First-principles data

| Compound | Symmetry | Method | min. mode Gruneisen parameter at Γ (wavenumbers over 50 cm⁻¹) | Mode Grüneisen parameter γi for the highest zone-centre optical mode | dω/dP of the highest Raman-active mode [cm⁻¹ per GPa] | dω/dP of the highest-frequency Γ-point mode [cm⁻¹ per GPa] | Highest Γ-point phonon frequency without LO–TO splitting [cm^-1] | Bulk modulus K under hydrostatic loading [GPa] |
|---|---|---|---|---|---|---|---|---|
| GaGe2As | I-42d, No. 122 | r²SCAN+rVV10 | -1.45 | 1.10 | 4.67 | 4.67 | 290 | 68 |